formula & space group & method & result \\
\hline
film of bismuth telluride (0001) (R$\bar{3}$m) on AgScO$_{2}$(01$\bar{1}$2) (R$\bar{3}$m) & - & r²SCAN+rVV10 & work of separation 0.365 J m-2; shortest distance across the interface 2.98 Å; interface dipole 0.0387 eV \\
trigonal SrGe$_{2}$Te$_{3}$ & P$\bar{3}$m1 & HSE06 & calculated smallest valence-to-conduction band gap at the same k-point 1.587 eV; orientationally averaged effective hole mass (harmonic average) 0.515 m₀; G$_{H}$ 32.10 GPa; VRH Young's modulus 77.91 GPa; C11 83.69 GPa; C12 16.44 GPa \\